Calculated properties

Crystal; Symmetry; Case; Functional; Remark; Result
Rh3In2Sb; Cmcm; -; DFT (r2SCAN); -; "ε2^inter(3 eV) 8.2; ε2^inter(5 eV) 8.3"
C15 ZrCo2; Fd-3m; +1.5% biaxial strain in the (001) plane; hybrid DFT (HSE06); -; calculated band gap Eg 0.00 eV
Ta (110)–Ti-terminated Ti3AlC2 (0001) interface; -; -; r2SCAN+rVV10; -; "work of separation 4.67 J m-2; work of adhesion (capped at twice the metal surface energy) 4.67 J m-2; angle of contact 51 deg; equilibrium interface separation deq 2.54 Å"
Sr2AgBiO6; P21/c; temperature: 300 K; DFT (r2SCAN); -; "intragranular κ_lat along the a axis (grain size 100 nm) 3.5 W/mK; intragrain lattice thermal conductivity along b for a grain size of 100 nm 3.3 W/mK; lattice thermal conductivity κL of an individual 100 nm crystallite along the c axis 2.7 W/mK"
Ba2In6Ga3; P-62m; -; DFT (r2SCAN); -; D(EF) 0.41 per eV per atom
Zr6OsCl15; Im-3m; -; r2SCAN+rVV10; -; zirconium site moment 0.07 μB
Nb5N6; P63/mcm; -; DFT (r2SCAN); -; "mass density 7.45 g/cm³; energy relative to competing phases -33 meV/atom; cohesive energy of the solid 6.82 eV atom⁻¹; total DOS at the Fermi energy 0.41 per eV per atom"
Cu2CdSnS4; Pmn21; Sn-on-Cu antisite defect (SnCu); r2SCAN with HSE06 band edges; further charges may be stable; "no. of unpaired e⁻ (charge +2) 1; no. of unpaired e⁻ (charge +1) 0.00"